Calculated properties

huntite-type terbium aluminium borate
functional: r²SCAN shifted to the HSE06 gap
n$_∞$: 1.72
clamped-ion dielectric permittivity ε(∞): 2.95
RI at 589 nm: 1.73
birefringence in the long-wavelength limit: 0.059
refractive-index anisotropy at 589 nm: 0.061
Abbe number: 79

monoclinic AlNbO$_4$(110)/cubic LuNiSb(110) interface
functional: r²SCAN+rVV10
work of separation W$_{sep}$: 1.72 J/m^2
closest atomic contact across the interface: 2.07 angstrom
dipole-induced potential shift at the interface: 0.23 eV

Ba3Zn4Si2 (space group C2/m)
functional: r2SCAN
electric field gradient V$_{zz}$ at Si: 0.79 ×10²¹ V/m²

LaScAgGa (space group F$\bar{4}$3m, No. 216)
functional: r2SCAN
theoretical band-gap energy: 0.00 eV

ScAgSSe (space group R$\bar{3}$m, No. 166)
functional: MACE-MPA-0 (machine-learned potential)
lowest zone-center optical phonon frequency (negative if imaginary): 58.19 cm^-1

V2WBr12 (space group C2/m)
functional: r²SCAN+U+rVV10
C46: 1.1 GPa

Au$_3$SbS$_3$ (space group R3c, No. 161), at 300 K
functional: r2SCAN
cubic-to-harmonic force ratio in percent at classical thermal displacements: 20
four-phonon percentage of the total scattering rate of heat-carrying phonons: 28
percentage of κ$_{lat}$ carried by phonon coherences: 8

AcCoSn$_2$ (space group Cmcm, No. 63)
functional: r2SCAN
magnetization M: 0.00 μB/atom